DFT results

Bi₂Po₂S, isolated sheet
functional: r2SCAN+D3(BJ)
electron affinity: 4.2 eV

AlAs₂Ga₄P₃ (space group R3m, #160), (112̄0) facet, 3.9 Å thick film
functional: DFT-PBEsol
surface electron affinity: 3.8 eV

CuIrS₄Si (space group Imma, #74), (1 0 1) facet, Cu termination above 3 S, from the bulk band edges
functional: DFT-r2SCAN
surface electron affinity: 4.8 eV

KAu3Sn3 (space group Pmmn), (100) surface, 4.7 Å film
functional: DFT-PBEsol
surface electron affinity: 3.6 eV

HfS₄Sr₂ (space group Pbam, #55), (1 1 1) facet, 2 S termination above Sr, from the bulk band edges
functional: r2SCAN+rVV10
surface electron affinity: 2.6 eV

Ca(H2PO4)2·H2O (space group P-1), (-123) surface, ending in H over H (out of CaH4O5), O (out of HPO2), H2O (out of CaH4O5), O (out of PO2), PO (out of PO2), H, CaH2O4 (out of CaH4O5), HPO (out of HPO2), HPO2, CaH3O5 (out of CaH4O5) and PO2, from the bulk band edges
functional: r2SCAN+rVV10
surface electron affinity: 1.0 eV

alpha-GaPO4 (space group P3121), (01-12) surface, ending in O over O, from the bulk band edges
functional: DFT-HSE06
surface electron affinity: 2.6 eV

Ba₂O₈Sn₃ (space group C2/m, #12), (3 1 1̄) facet, O termination above O and Sn, from the bulk band edges
functional: DFT-HSE06
surface electron affinity: 3.0 eV